Calculated properties

NiCoO2 (Fd-3m, No. 227) / PBE+U (remark: the magnetic order is undecided) / net magnetic moment 0.00 μB/formula unit
ψ-Au3In2 / r2SCAN+rVV10 / net magnetic moment 0.00 μB/formula unit
BiCdSbO6 (P312, No. 149) / r2SCAN+rVV10 / net magnetic moment 0.00 μB/formula unit
Mg2ZrFeRh4 (P4/mmm, No. 123) / r2SCAN / net magnetic moment 4.29 μB/formula unit
ZnAl (P4/mmm) / r2SCAN / net magnetic moment 0.00 μB/formula unit
Na7Li (P-6m2, No. 187) / r2SCAN / net magnetic moment 0.00 μB/formula unit
LaCuP (P6_3/mmc, No. 194) / LDA / net magnetic moment 0.00 μB/formula unit
RbBiF4 (P2_1/m, No. 11) / rev-vdW-DF2 / net magnetic moment 0.00 μB/formula unit
Ca3Rh2Bi3 (Cmcm, No. 63) / r2SCAN / net magnetic moment 0.00 μB/formula unit
Tl2InCrF6 (Fm-3m, No. 225) / r2SCAN+U / net magnetic moment 0.00 μB/formula unit
LaBiSnO6 (P2/c, No. 13) / r2SCAN+rVV10 / net magnetic moment 0.00 μB/formula unit
MgFeScS4 (Imma, No. 74) / r2SCAN / net magnetic moment 0.00 μB/formula unit
La2AgAuO6 (P2/c, No. 13) / r2SCAN / net magnetic moment 0.00 μB/formula unit
Rb2LiAlF6 (Fm-3m) / r2SCAN / net magnetic moment 0.00 μB/formula unit
NaCo2O4 (P2_1/m, No. 11) / r2SCAN+U+rVV10 / net magnetic moment 0.00 μB/formula unit
LiPbGaF6 (P312) / r2SCANh / net magnetic moment 0.00 μB/formula unit